Calculated properties

Formula; Space group; Functional; Result
SrMgSi2; Pnma, orthorhombic; r2SCAN meta-GGA; "average atomic basin volume of strontium from Bader analysis 19.8 Å³; average atomic basin volume of magnesium from Bader analysis 7.4 Å³; average atomic basin volume of silicon from Bader analysis 31.8 Å³"
Fe2Si; P4/mmm, tetragonal; r2SCAN meta-GGA; "average atomic basin volume of iron from Bader analysis 10.8 Å³; average atomic basin volume of silicon from Bader analysis 10.6 Å³"